Hg3GeO2F6 [P-3m1]; r2SCAN+SOC; valence-band spin splitting Δv: 0.00 meV; α (VB spin splitting): 0.00 eV Å; spin splitting of the conduction band: 0.00 meV; CB spin-splitting coefficient α: 0.00 eV Å
Ba2LaGaSe5 [Cmc21]; r2SCAN+SOC; valence-band spin splitting Δv: 0.00 meV; α (VB spin splitting): 0.10 eV Å; spin splitting of the conduction band: 0.00 meV; CB spin-splitting coefficient α: 0.08 eV Å
Hf2TiNi4Sb4 [I-42m]; r2SCAN+SOC; valence-band spin splitting Δv: 2 meV; α (VB spin splitting): 0.10 eV Å; spin splitting of the conduction band: 8 meV
MgIBr [C2/m]; r2SCAN+SOC; valence-band spin splitting Δv: 0.00 meV; α (VB spin splitting): 0.00 eV Å; spin splitting of the conduction band: 0.00 meV; CB spin-splitting coefficient α: 0.00 eV Å
Na2GeS3 [P21/c]; r2SCAN+SOC; valence-band spin splitting Δv: 0.00 meV; α (VB spin splitting): 0.00 eV Å; spin splitting of the conduction band: 0.00 meV; CB spin-splitting coefficient α: 0.00 eV Å
LaGa2AlS6 [C2/c]; r2SCAN+SOC; valence-band spin splitting Δv: 0.00 meV; α (VB spin splitting): 0.00 eV Å; spin splitting of the conduction band: 0.00 meV; CB spin-splitting coefficient α: 0.00 eV Å
Sr(SH)2 [P-3m1]; r2SCAN+SOC; valence-band spin splitting Δv: 0.00 meV; α (VB spin splitting): 0.00 eV Å; spin splitting of the conduction band: 0.00 meV; CB spin-splitting coefficient α: 0.00 eV Å
FrAlH4 [I41/amd]; r2SCAN+SOC; valence-band spin splitting Δv: 0.00 meV; α (VB spin splitting): 0.00 eV Å; spin splitting of the conduction band: 0.00 meV; CB spin-splitting coefficient α: 0.00 eV Å
ordered Hg0.5Cd0.5Se [P3m1]; r2SCAN+SOC; valence-band spin splitting Δv: 0.00 meV; α (VB spin splitting): 0.18 eV Å; spin splitting of the conduction band: 7 meV; CB spin-splitting coefficient α: 1.5 eV Å
C6H20N2O8P2 [P21/c]; r2SCAN+SOC; valence-band spin splitting Δv: 0.00 meV; α (VB spin splitting): 0.00 eV Å; spin splitting of the conduction band: 0.00 meV; CB spin-splitting coefficient α: 0.00 eV Å
C18H42N4O4 [P-1]; r2SCAN+SOC; valence-band spin splitting Δv: 0.00 meV; α (VB spin splitting): 0.00 eV Å; spin splitting of the conduction band: 0.00 meV; CB spin-splitting coefficient α: 0.00 eV Å
Rb3TlS3 [C2/m]; r2SCAN+SOC; valence-band spin splitting Δv: 0.00 meV; α (VB spin splitting): 0.00 eV Å; spin splitting of the conduction band: 0.00 meV; CB spin-splitting coefficient α: 0.00 eV Å
Ca6As2PBr3 [C2/m]; r2SCAN+SOC; valence-band spin splitting Δv: 0.00 meV; α (VB spin splitting): 0.00 eV Å; spin splitting of the conduction band: 0.00 meV; CB spin-splitting coefficient α: 0.00 eV Å
Ag3Co(CN)6 [P-31m]; r2SCAN+SOC; valence-band spin splitting Δv: 0.00 meV; α (VB spin splitting): 0.00 eV Å; spin splitting of the conduction band: 0.00 meV; CB spin-splitting coefficient α: 0.00 eV Å
Cs2Ag2TiS4 [P42/mcm]; r2SCAN+SOC; valence-band spin splitting Δv: 0.00 meV; α (VB spin splitting): 0.00 eV Å; spin splitting of the conduction band: 0.00 meV; CB spin-splitting coefficient α: 0.00 eV Å
Sr2P2TeO9 [P-1]; r2SCAN+SOC; valence-band spin splitting Δv: 0.00 meV; α (VB spin splitting): 0.00 eV Å; spin splitting of the conduction band: 0.00 meV; CB spin-splitting coefficient α: 0.00 eV Å
Sr6P2NCl3 [C2/m]; r2SCAN+SOC; valence-band spin splitting Δv: 0.00 meV; α (VB spin splitting): 0.00 eV Å; spin splitting of the conduction band: 0.00 meV; CB spin-splitting coefficient α: 0.00 eV Å
Pb3Te2I2 [C2/m]; r2SCAN+SOC; valence-band spin splitting Δv: 0.00 meV; α (VB spin splitting): 0.00 eV Å; spin splitting of the conduction band: 0.00 meV; CB spin-splitting coefficient α: 0.00 eV Å
C18H48GeSi4 [R3]; r2SCAN+SOC; valence-band spin splitting Δv: 38 meV; spin splitting of the conduction band: 0.00 meV
Ba2TiS4 [I4/mmm]; r2SCAN+SOC; valence-band spin splitting Δv: 0.00 meV; α (VB spin splitting): 0.00 eV Å; spin splitting of the conduction band: 0.00 meV; CB spin-splitting coefficient α: 0.00 eV Å
C24H20CdN10O6 [P-1]; r2SCAN+SOC; valence-band spin splitting Δv: 0.00 meV; α (VB spin splitting): 0.00 eV Å; spin splitting of the conduction band: 0.00 meV; CB spin-splitting coefficient α: 0.00 eV Å
CsRbBe2As2 [Cm]; r2SCAN+SOC; valence-band spin splitting Δv: 0.00 meV; α (VB spin splitting): 0.09 eV Å; spin splitting of the conduction band: 3 meV
Ba2LaPaAs4 [P2/m]; r2SCAN+SOC; valence-band spin splitting Δv: 0.00 meV; α (VB spin splitting): 0.00 eV Å; spin splitting of the conduction band: 0.00 meV; CB spin-splitting coefficient α: 0.00 eV Å
CsPaAs2 [R-3m]; r2SCAN+SOC; valence-band spin splitting Δv: 0.00 meV; α (VB spin splitting): 0.00 eV Å; spin splitting of the conduction band: 0.00 meV; CB spin-splitting coefficient α: 0.00 eV Å